Calculated properties

DFT (PBEsol) predicts that TaVSi (P$\bar{6}$2m) has a unit cell volume (Z = 3) of 128.8 Å³ and a volume per atom of 14.31 Å³.